{"compound": "TlSbF8", "space_group": "No. 38", "method": "DSH", "optical absorption threshold at 10 per micron [eV]": 7.180, "reflectance (589 nm) [%]": 3.530, "index of refraction at 589 nm": 1.463, "Im(ñ) at 589 nm": 0.000, "index of refraction at 193 nm": 1.640, "Im(ñ) at 193 nm": 0.031}
{"compound": "AlGaS2Te", "space_group": "No. 25", "system": "superlattice with a 2 + 2 repeat", "method": "TASK", "optical absorption threshold at 10 per micron [eV]": 3.738, "reflectance (589 nm) [%]": 15.82, "index of refraction at 589 nm": 2.321, "Im(ñ) at 589 nm": 0.000, "index of refraction at 193 nm": 2.763, "Im(ñ) at 193 nm": 1.527}